DFT results

Formula & Symmetry & Theory & Result \\
\hline
TaRh₂ & P2₁/m & r²SCAN & lattice constant a 3.803 Å; lattice constant b 3.928 Å; lattice constant c 6.310 Å; density 14.29 g/cm³; mean distance to the nearest neighbour 2.671 Å; mean distance from Rh to its 12 nearest neighbours 2.762 Å \\
Cd2BeO3 & Pca21 & r²SCAN & volume 11.0 Å³ per atom \\